Computed values

orthorhombic SrNp(PO$_{4}$)$_{2}$ (Cmce, no. 64) was studied in r2SCAN+U, where its formation energy equals -3.13 eV atom⁻¹. CoSn23Ge8Te32 (Cm) was studied in r2SCAN+rVV10, where its formation energy equals -0.19 eV atom⁻¹. tetragonal CrFe$_{2}$Pt (I-4m2, no. 119) was studied in r2SCAN, where its formation energy equals -0.16 eV atom⁻¹. tetragonal CaPd$_{2}$SnSb (P4/nmm, no. 129) was studied in r2SCAN, where its formation energy equals -0.76 eV atom⁻¹.